Computed values

cubic AlPtSn [F-43m, no. 216] was studied in r2SCAN+rVV10, where its total magnetic moment per formula unit equals 0.00 μB.